Calculated properties

At the DFT-r2SCAN level, GdZnSn (P3m1, no. 156) shows a net magnetic moment of 7.4 μB per formula unit.
According to DFT (LDA), Fe5Si (P-3m1, no. 164) has a net magnetic moment of 8.62 μB per formula unit.
According to LDA (VWN), EuGa4 (I4/mmm) has a net magnetic moment of 6.88 μB per formula unit.
According to DFT-PBEsol, CeSi (Pnma, no. 62) has a net magnetic moment of 0.52 μB per formula unit.